| crystal | symmetry | functional | remark | net magnetic moment per formula unit [μB] |
|---|---|---|---|---|
| CsAuTe | Pmma | r2SCAN+rVV10 | - | 0.00 |
| In2SiB6O12 | R-3 | r²SCAN | - | 0.00 |
| Ti2MnPt2CuIn2 | P-4m2 | PBEsol+SOC | another spin order may be lower | 1.96 |
| cubic perovskite NpBaO3 | - | PBEsol+SOC | other calculations of this phase find no net moment | 2.65 |
| V2W2S7Se | Pm | PBE+D3(BJ) | another spin order may be lower | 1.45 |
| Cu4U2As5 | I4/mmm | r2SCAN+SOC | other calculations of this phase find no net moment | 3.75 |
| CoTeO3 | Pnma | r2SCAN+rVV10 | not the ground state | 3.0 |
| Cu3BiO4 | P2/m | r2SCAN+rVV10 | - | 0.00 |
| CoLaCa2Ba | P4/mmm | r²SCAN | - | 0.67 |
| BaSrMgRh | R3m | r2SCAN+rVV10 | - | 0.55 |
| Au3Co3Fe | Cm | r²SCAN | another spin order may be lower | 8.65 |
| Ca5B3O9Br | C222_1 | PBE0 | - | 0.00 |